Calculated properties

- Ca$_{2}$LaRh (Cmcm): DFT (r2SCAN) ħω_p,a 1.8 eV, ħω_p,b 1.9 eV, ħω_p,c 1.5 eV